| crystal | symmetry | functional | elastic constant (C45) [GPa] | elastic constant (C46) [GPa] | elastic constant (C56) [GPa] |
|---|---|---|---|---|---|
| C11H13ClN2O | P-1 | r2SCAN+rVV10 | 1.6 | 0.6 | -0.1 |